Computed values

- Al6Au2Pt (Immm, orthorhombic): r²SCAN daylight through a 10 nm film 70 %, width of hyperbolic range 0.00 eV, mean interband ε2 from 800 to 2500 nm 17
- Y2PO (Pmmn, orthorhombic): r²SCAN daylight through a 10 nm film 61 %, width of hyperbolic range 0.45 eV, mean interband ε2 from 800 to 2500 nm 7.0
- Sc6SeS5 (C2/m): r²SCAN daylight through a 10 nm film 71 %, width of hyperbolic range 0.00 eV, mean interband ε2 from 800 to 2500 nm 21
- Y5Se4S (I4/mmm): r²SCAN daylight through a 10 nm film 72 %, width of hyperbolic range 0.00 eV, mean interband ε2 from 800 to 2500 nm 15
- AlB2-type CaSi2: r²SCAN daylight through a 10 nm film 62 %, width of hyperbolic range 0.00 eV, mean interband ε2 from 800 to 2500 nm 33
- SrCu4Al2 (I4/mcm): r²SCAN daylight through a 10 nm film 41 %, width of hyperbolic range 0.00 eV, mean interband ε2 from 800 to 2500 nm 31
- Au3Ba (R-3m, rhombohedral): r²SCAN daylight through a 10 nm film 46 %, width of hyperbolic range 0.00 eV, mean interband ε2 from 800 to 2500 nm 30
- Sc4SiC2S (P-6m2, hexagonal): r²SCAN daylight through a 10 nm film 34 %, width of hyperbolic range 0.57 eV, mean interband ε2 from 800 to 2500 nm 6.0
- Zr3ScY2N6 (C2/m, monoclinic): r²SCAN daylight through a 10 nm film 90 %, width of hyperbolic range 0.00 eV, mean interband ε2 from 800 to 2500 nm 3.6
- IrLaPO (P4/nmm, tetragonal): r²SCAN daylight through a 10 nm film 48 %, width of hyperbolic range 0.53 eV, mean interband ε2 from 800 to 2500 nm 4.3